At the HSE06 level, fluorite-type PtSn2 [Fm-3m] shows a unit cell volume (12 atoms) of 270.5 Å³ and a volume per atom of 22.55 Å³.
According to CHGNet 0.3.0 (machine-learned potential), F6 Hf1 Mn1 [R-3] has a unit cell volume (hexagonal axes) of 410.3 Å³, a number of atoms in the cell of 24 and a volume per atom of 17.09 Å³.
According to r²SCAN+rVV10, Ra1 Sr1 Te2 [R-3m] has a unit cell volume (hexagonal axes) of 501.4 Å³ and a number of atoms in the cell of 12.
At the LDA level, Ga1 Sb3 Se4 Te2 [Cm] shows a unit cell volume (Z = 2) of 527.4 Å³.
At the r²SCAN+rVV10 level, PbGe3O8 [P-3m1] shows a unit cell volume (12 atoms) of 128.8 Å³.
According to HSE06, N2 Te1 Th2 [I4/mmm] has a unit cell volume (Z = 2) of 219.3 Å³.
At the r²SCAN+rVV10 level, C32H30S2 [P-1] shows a unit cell volume of 617.0 Å³ and a number of formula units Z of 1.
At the PBEsol level, face-centered cubic Sr shows a unit cell volume (4 atoms) of 207.7 Å³.
According to r²SCAN+D3(BJ), C22H24S4 [P-1] has a unit cell volume (Z = 2) of 983.4 Å³.
At the WC level, Nb2 O8 Ti1 W1 [Cmmm] shows a unit cell volume of 270.9 Å³ and a number of formula units Z of 2.
At the PBEsol level, Sc3 Sn2 Ta1 [P-3m1] shows a unit cell volume (6 atoms) of 123.2 Å³.
At the PBE level, rutile GeO2 [P42/mnm] shows a unit cell volume (Z = 2) of 58.66 Å³.
At the PET-OMat-S (machine-learned potential) level, As3 In6 N1 P2 [P3m1] shows a unit cell volume of 314.3 Å³, a number of atoms in the cell of 12 and a volume per atom of 26.19 Å³.
At the PBEsol level, C2 Mo1 Ta1 [P-6m2] shows a unit cell volume of 42.77 Å³ and a number of formula units Z of 1.
According to r²SCAN0, witherite (BaCO<sub>3</sub>) has a unit cell volume of 302.4 Å³ and a number of formula units Z of 4.
According to TPSS, Pt1 Si1 Ti1 [P-62m] has a unit cell volume of 133.0 Å³ and a number of atoms in the cell of 9.
At the LDA level, BN [P-6m2] shows a unit cell volume of 34.45 Å³ and a number of formula units Z of 2.
According to PBEsol, Co1 Ni5 Pb8 Pd3 Zr8 [R3m] has a unit cell volume (hexagonal axes) of 1474 Å³ and a number of atoms in the cell of 75.
According to PBEsol, Au3 Co1 [I4/mmm] (remark: not the ground state) has a unit cell volume (Z = 2) of 124.4 Å³.
At the PET-OMAD-S+D3(BJ) (machine-learned potential) level, Cd1 Cl3 Rb1 [P6<sub>3</sub>mc] shows a unit cell volume (10 atoms) of 265.1 Å³ and a volume per atom of 26.51 Å³.
According to r²SCAN+rVV10, ZnMo2S7 [P-421m] has a unit cell volume (20 atoms) of 557.2 Å³ and a volume per atom of 27.86 Å³.
At the rev-vdW-DF2 level, Cu1 I16 Pb7 [C2/m] shows a unit cell volume of 1976 Å³, a number of atoms in the cell of 48 and a volume per atom of 41.17 Å³.
At the r²SCAN level, Al4 As2 Se1 Sn1 [I-42m] (remark: doubtful: two programs disagree under PBEsol) shows a unit cell volume of 397.2 Å³ and a number of atoms in the cell of 16.
At the r²SCAN level, Bi1 Cl6 V1 [R-3] shows a unit cell volume (hexagonal axes) of 601.9 Å³ and a number of formula units Z of 3.
At the CHGNet 0.3.0 (machine-learned potential) level, Nb1 O5 W1 [P4/nmm] shows a unit cell volume of 210.8 Å³ and a number of atoms in the cell of 14.
According to GFN1-xTB (tight binding), As1 Ga8 P7 [F-43m] has a unit cell volume of 1451 Å³ and a number of atoms in the cell of 64.
At the B3LYP level, Cu16 O24 Os1 Si7 [Pm] shows a unit cell volume of 664.8 Å³, a number of atoms in the cell of 48 and a volume per atom of 13.85 Å³.
According to HSE06, PtSe [P42/m] has a unit cell volume (Z = 8) of 314.2 Å³.
At the r²SCAN level, Li1 Na1 S2 Zn1 [P3m1] shows a unit cell volume of 90.95 Å³ and a number of atoms in the cell of 5.
At the r²SCAN+SOC level, Mo1 N2 Ta1 [P321] shows a unit cell volume (12 atoms) of 133.2 Å³.
According to PBEsol, Hg4SeTe3 [P3m1] has a unit cell volume of 265.3 Å³, a number of formula units Z of 1 and a volume per atom of 33.16 Å³.
At the r²SCAN+SOC level, Cu3 Pt2 Sr1 [P6/mmm] shows a unit cell volume (Z = 1) of 101.3 Å³ and a volume per atom of 16.88 Å³.